{"compound": "Sr2MnTeO6", "space_group": "I4/m", "method": "r2SCAN+U", "Mn quadrupolar coupling magnitude [MHz]": 5.86, "highest ν_NQR(Mn) [MHz]": 1.76, "electric field gradient V_zz at Te [×10²¹ V/m²]": 0.88, "Te quadrupolar asymmetry parameter η_Q": 0.00}